Q: What does DFT (PBE) give for U3BC3 (P4/nmm)?
A: The volume of the conventional unit cell is 190.7 Å³ and the number of formula units Z is 2.

Task: estimate the DFT (r2SCAN) result for tetragonal BaNiN (No. 123).
Answer: volume of the conventional unit cell (3 atoms) 58.47 Å³ and volume per atom 19.49 Å³

Task: estimate the DFT (r2SCAN) result for InGaAl8N4P6 (Cm).
Answer: volume of the conventional unit cell (40 atoms) 669.2 Å³

Q: What does SevenNet-l3i5 (machine-learned potential) give for ReWMo2O12 (I4mm)?
A: The volume of the conventional unit cell is 458.8 Å³, the number of atoms in the cell is 32 and the volume per atom is 14.34 Å³.

Task: estimate the DFT (PBEsol) result for rhombohedral LaIrH6 (No. 166).
Answer: volume of the conventional unit cell (hexagonal axes) 215.2 Å³, number of formula units Z 3 and volume per atom 8.968 Å³

Task: estimate the PET-OMat-S (machine-learned potential) result for orthorhombic In2Ga2Al2P3N3 (No. 25).
Answer: volume of the conventional unit cell (12 atoms) 205.7 Å³ and volume per atom 17.14 Å³

Task: estimate the r²SCAN+U+rVV10 result for monoclinic CsIn2TiI6 (No. 8).
Answer: volume of the conventional unit cell (Z = 2) 796.4 Å³

Q: What does hybrid DFT (HSE06) give for orthorhombic MgAl2Se4 (No. 40)?
A: The volume of the conventional unit cell (28 atoms) is 715.6 Å³.